Sr6ScAlB6O18 (space group R-3), Mg_Al center | r²SCAN with HSE06 band edges (remark: further charges may be stable) | transition level ε(0/1-) measured from the VBM 1.40 eV | transition level ε(0/1-) measured down from the CBM 5.49 eV